Q: What does GGA-PBE give for Ru2TiGe (ruthenium titanium germanide) (Fm-3m)?
A: The ΔH_f is -0.68 eV per atom.

Q: What does GGA-PBE give for NbMoB3 (niobium molybdenum boride) (Cmcm)?
A: The ΔH_f is -0.65 eV per atom.

Task: estimate the r2SCAN+rVV10 result for CeBC (C2/m).
Answer: ΔH_f -0.49 eV per atom

Task: estimate the HSE result for PbHfO3 (lead hafnium oxide) (P4/mbm).
Answer: ΔH_f -2.55 eV per atom

Q: What does r²SCAN give for TlAuS2 (I-42d)?
A: The ΔH_f is -0.07 eV per atom.

When CuS (P63/mmc) is measured, the formation enthalpy is -53.1 kJ/mol (298 K).
Task: estimate the r²SCAN result for CuS (F-43m).
Answer: ΔH_f -0.28 eV per atom

Task: estimate the r²SCAN result for NaMoO2(PO4) (P2_1/c).
Answer: ΔH_f -2.29 eV per atom

Task: estimate the PET-OMat-S (machine-learned potential) result for the Ni-Cu-Al compound NiCuAl3 (P3m1).
Answer: ΔH_f -0.43 eV per atom